Calculated properties

Crystal & Symmetry & Functional & Density of states at the Fermi level [per eV per atom] \\
\hline
La$_2$VPt$_3$Si$_4$ & #115 & r²SCAN & 0.22 \\